formula, symmetry, functional, result
MoFeB2, "Amm2, no. 38", r2SCAN meta-GGA, on-site magnetic moment m_Mo 0.15 μB; on-site magnetic moment m_Fe 2.28 μB
La3YSb2, Immm, r2SCAN+rVV10, on-site magnetic moment m_Y 0.40 μB